DFT results

triclinic Cr4O11As2 in P-1, triclinic; r2SCAN meta-GGA; volume of the conventional unit cell (17 atoms): 181.1 Å³
SbBr3 in R-3; PET-OMAD-S+D3(BJ) (machine-learned potential); unit cell volume (hexagonal axes, 24 atoms): 737.8 Å³